* BaAgAuTe₂ [Cmme, No. 67]: r²SCAN+rVV10 shifted to the HSE06 gap computed E_onset − Eg 0.36 eV, direct absorption edge (α = 10 μm⁻¹) 2.31 eV, absorption coefficient at 589 nm from direct transitions 6.4 per μm, maximum theoretical PV efficiency for a 0.5-micrometer-thick absorber (direct absorption only) 21.9 %
* KGdHgSe₃ [Cmcm, No. 63]: r²SCAN+rVV10 V/N 28.3 Å³/atom
* NaSbCl₂F₄ [P4₂/m, No. 84]: DFT-r2SCAN F 2p electron count per atom (filled states) 5.6, centre of gravity of the occupied F 2p states with respect to the top of the valence band -2.83 eV
* LaGe [Pnma]: DFT-r2SCAN logarithmic derivative of the magnetic moment with respect to volume 0.81, bulk modulus of elasticity 67.1 GPa
* Rb₄PuO₅ [I4, No. 79]: DFT-r2SCAN hole effective mass along the c axis 9.7 m₀
* Rh₆Al₂B(111) slab [Fm3̄m, No. 225], 9.0 Å thin film: r²SCAN+SOC work function Φ 4.85 eV
* MnPd₂Au₃ [Fddd, No. 70]: DFT-r2SCAN Mn 3d electron count per atom (filled states) 5.4, EF-referenced center of mass of the occupied Mn 3d partial DOS -3.47 eV, Pd 4d electron count per atom (filled states) 9.5, EF-referenced center of mass of the occupied Pd 4d partial DOS -2.43 eV, Au 5d electron count per atom (filled states) 9.7, EF-referenced center of mass of the occupied Au 5d partial DOS -4.51 eV
* In0.75Al0.0625Ga0.1875P/AlAs on GaAs(001): HSE06 + spin-orbit coupling conduction band offset (second layer relative to the first layer) 0.125 eV, valence band offset (first layer relative to the second layer) 0.140 eV, computed energy gap of the first layer 1.71 eV, computed energy gap of the second layer 1.97 eV